{"compound": "Ga₃AlIn₂Sb₆", "space_group": "No. 8", "method": "PBEsol", "remark": "doubtful: the cells may differ in a second way, such as a distortion that only some of them made, so their differences needn't come from the stated change", "unit cell volume [Å³]": 579.9, "number of atoms in the cell": 24}
{"compound": "Cs2Ag2La2BrCl9", "space_group": "C2", "method": "r2SCAN+rVV10", "unit cell volume (32 atoms) [Å³]": 903.4, "volume per atom [Å³]": 28.23}
{"compound": "half-Heusler LuNiBi", "space_group": "F-43m", "method": "r2SCAN+rVV10", "unit cell volume (Z = 4) [Å³]": 252.6}
{"compound": "CePd₂P₂", "space_group": "No. 139", "method": "r2SCAN", "unit cell volume (Z = 2) [Å³]": 171.6}
{"compound": "Ca2Ni3CuSi2", "space_group": "P3m1", "method": "PBEsol", "unit cell volume (Z = 1) [Å³]": 133.4}
{"compound": "ZnCdGa₄O₈", "space_group": "No. 12", "method": "PBEsol", "unit cell volume (28 atoms) [Å³]": 303.7, "volume per atom [Å³]": 10.85}
{"compound": "Hg₄STe₃", "space_group": "No. 215", "method": "Stillinger-Weber (force field)", "unit cell volume [Å³]": 250.8, "number of formula units Z": 1, "volume per atom [Å³]": 31.35}
{"compound": "PbVO₂(SeO₃)F", "space_group": "No. 61", "method": "PBE", "unit cell volume (Z = 8) [Å³]": 1105}
{"compound": "Mg₆ZrO₈", "space_group": "No. 225", "method": "vdW-DF2", "unit cell volume [Å³]": 665.7, "number of formula units Z": 4, "volume per atom [Å³]": 11.10}
{"compound": "In₃AsSb₂", "space_group": "No. 119", "method": "PET-OMat-S (machine-learned potential)", "unit cell volume [Å³]": 409.8, "number of atoms in the cell": 12}
{"compound": "CoPt₂Ni", "space_group": "No. 65", "method": "EAM (force field)", "unit cell volume [Å³]": 204.0, "number of formula units Z": 4}
{"compound": "spinel cadmium indium selenide", "method": "PBE", "unit cell volume (56 atoms) [Å³]": 1539, "volume per atom [Å³]": 27.48}